DFT results

| Compound | Space group | Method | Remark | Result |
|---|---|---|---|---|
| Sn2CuTe2F2 | P-4m2 | SevenNet-l3i5 (machine-learned potential) | - | unit cell volume (7 atoms) 154.8 Å³ |
| Rb4SnGe3Sb2Bi2 | Cm | DFT-PBEsol | - | unit cell volume 849.7 Å³; number of formula units Z 2 |
| Ba3HfF10 | Pmmm | DFT-PBE | - | unit cell volume (Z = 1) 223.8 Å³; volume per atom 15.99 Å³ |
| Sr2MnZrO6 | Fm-3m | r²SCAN+U | - | unit cell volume (Z = 4) 496.4 Å³ |
| Ni2AgCuSn4 | P-3m1 | DFT-PBEsol | - | unit cell volume 146.8 Å³; number of formula units Z 1 |
| Y3Sc3P2As3Sb | Cm | DFT-PBEsol | - | unit cell volume 528.2 Å³; number of atoms in the cell 24 |
| Sc2Se3 | P-3m1 | PET-OMAD-S+D3(BJ) (machine-learned potential) | - | unit cell volume 110.4 Å³; number of formula units Z 1 |
| Mn3Fe3Si2 | I2_13 | DFT-PBE | - | unit cell volume (Z = 4) 367.7 Å³ |
| RbIF6 | Fm-3m | DFT-r2SCAN | - | unit cell volume (32 atoms) 887.7 Å³ |
| rock-salt ScC | Fm-3m | DFT-PBEsol | - | unit cell volume 99.80 Å³; number of formula units Z 4; volume per atom 12.47 Å³ |
| MgNb2B6 | P6/mmm | DFT-r2SCAN | - | unit cell volume 84.33 Å³; number of atoms in the cell 9 |
| Sc3As2Se | P-3m1 | MS-B86bl | - | unit cell volume (6 atoms) 125.1 Å³; volume per atom 20.86 Å³ |
| Cs2CeHgI6 | Fm-3m | r²SCAN+U | - | unit cell volume 2009 Å³; number of formula units Z 4 |
| Re2SiGe | P2_1 | DFT-PBEsol | - | unit cell volume 112.1 Å³; number of atoms in the cell 8 |
| Mg3Os2O8 | C2/m | DFT-r2SCAN | - | unit cell volume (Z = 2) 285.0 Å³ |
| TlBa22BiTh8S56 | Cm | r²SCAN+rVV10 | - | unit cell volume (Z = 2) 4956 Å³ |
| RbIn4Bi3 | P4/mmm | r²SCAN+rVV10 | - | unit cell volume 271.8 Å³; number of atoms in the cell 8 |
| LaNi2Ge | R-3m | DFT-PBEsol | - | unit cell volume (hexagonal axes) 210.4 Å³; number of atoms in the cell 12; volume per atom 17.54 Å³ |
| Y4HfZrZn6 | C2/m | BEEF-vdW | - | unit cell volume 512.6 Å³; number of formula units Z 2 |
| Tl2Mg4Cd2Te7 | I-4m2 | DFT-r2SCAN | - | unit cell volume (30 atoms) 1031 Å³; volume per atom 34.38 Å³ |
| Fr2CuAgTiS4 | C222 | DFT-r2SCAN | - | unit cell volume (18 atoms) 495.3 Å³ |
| YGa2N3 | P-3m1 | PET-MAD-S 1.6+D3(BJ) (machine-learned potential) | - | unit cell volume (Z = 1) 65.59 Å³; volume per atom 10.93 Å³ |
| Ge3ZrHf2O9 | P4/mmm | MACE-MPA-0 (machine-learned potential) | - | unit cell volume (Z = 1) 211.2 Å³; volume per atom 14.08 Å³ |
| HfGeZrTiO8 | P2 | DFT-PBEsol | - | unit cell volume 149.6 Å³; number of formula units Z 1 |
| RuPtO4 | Cmmm | DFT-HSE06 | doubtful | unit cell volume 127.2 Å³; number of atoms in the cell 12; volume per atom 10.60 Å³ |
| W7Co6 | R-3m | PET-OMAD-S (machine-learned potential) | - | unit cell volume (hexagonal axes) 502.4 Å³; number of formula units Z 3; volume per atom 12.88 Å³ |
| CSi2O6 | C222 | DFT-r2SCAN | - | unit cell volume 206.9 Å³; number of formula units Z 2 |
| RbIr3O6 | C2/m | PET-OMat-S (machine-learned potential) | - | unit cell volume (Z = 2) 342.9 Å³; volume per atom 17.15 Å³ |
| Pd5Ge | C2/m | DFT-r2SCAN | - | unit cell volume (24 atoms) 358.6 Å³ |
| Sc4FeIr3 | I4/mmm | DFT-r2SCAN | - | unit cell volume 265.4 Å³; number of formula units Z 2 |
| NbZrAg | I4mm | r²SCAN+SOC | - | unit cell volume (6 atoms) 115.0 Å³ |
| AuAlS2 | P2/c | SevenNet-0 (machine-learned potential) | - | unit cell volume 154.7 Å³; number of atoms in the cell 8 |